{"compound": "AlTi2O5", "space_group": "Cmcm", "method": "r2SCAN", "unit-cell volume (32 atoms) [Å³]": 346.6}
{"compound": "Co2PtNi", "space_group": "Pmmm", "method": "PBE", "unit-cell volume (Z = 1) [Å³]": 49.04}
{"compound": "NiCl2", "space_group": "Fm-3m", "method": "LDA", "unit-cell volume [Å³]": 203.1, "number of formula units Z": 4}
{"compound": "Mg7Zr", "space_group": "P-6m2", "method": "r2SCAN", "unit-cell volume (Z = 1) [Å³]": 180.2, "volume per atom [Å³]": 22.53}
{"compound": "Ca3O2", "space_group": "P4/nmm", "method": "r2SCAN", "unit-cell volume (Z = 8) [Å³]": 740.0, "volume per atom [Å³]": 18.50}
{"compound": "MgGa12O19", "space_group": "R-3", "method": "r2SCAN", "unit-cell volume (hexagonal axes) [Å³]": 1001, "number of formula units Z": 3}
{"compound": "WTe2", "space_group": "Pmn21", "method": "PBE0", "unit-cell volume [Å³]": 343.9, "number of formula units Z": 4}
{"compound": "PbGe3Se8", "space_group": "Cmmm", "method": "PET-OMat-S (machine-learned potential)", "unit-cell volume [Å³]": 632.3, "number of atoms in the cell": 24}
{"compound": "BaTa2Sb2O11", "space_group": "Cm", "method": "PBEsol", "unit-cell volume (Z = 2) [Å³]": 526.1}
{"compound": "Zr3ZnN", "space_group": "Cmcm", "method": "LDA", "unit-cell volume (20 atoms) [Å³]": 324.6}
{"compound": "NaLaGe", "space_group": "Pnma", "method": "r2SCAN", "unit-cell volume (Z = 4) [Å³]": 326.4}
{"compound": "ScMg3", "space_group": "I-43m", "method": "r2SCAN", "unit-cell volume [Å³]": 745.6, "number of formula units Z": 8, "volume per atom [Å³]": 23.30}
{"compound": "Sc3NiAl3Ge2", "space_group": "P-62m", "method": "r2SCAN", "unit-cell volume [Å³]": 151.8, "number of atoms in the cell": 9}
{"compound": "CrWN2", "space_group": "P-6m2", "method": "PBE", "remark": "not the ground state", "unit-cell volume (Z = 1) [Å³]": 37.95}
{"compound": "ordered InP0.4As0.6", "space_group": "I-4m2", "method": "HSE06", "unit-cell volume (20 atoms) [Å³]": 545.6, "volume per atom [Å³]": 27.28}
{"compound": "Zr6NS", "space_group": "R32", "method": "r2SCAN", "unit-cell volume (hexagonal axes, 48 atoms) [Å³]": 962.9}